{"formula": "cadmium silicon diarsenide", "sg": "Fdd2", "xc": "PET-OMat-S (machine-learned potential)", "cell volume (32 atoms) [Å³]": 794.2}
{"formula": "rock-salt CaSe", "sg": "Fm-3m", "xc": "PBE", "cell volume (Z = 4) [Å³]": 212.0, "volume per atom [Å³]": 26.51}